compound  space group  functional  result
MgRu$_{4}$Ga$_{3}$  R$\bar{3}$m  r2SCAN meta-GGA  cell volume (hexagonal axes, 24 atoms) 331.6 Å³
Sn$_{7}$Ge  I$\bar{4}$2m  HSE06 hybrid DFT  cell volume (16 atoms) 420.2 Å³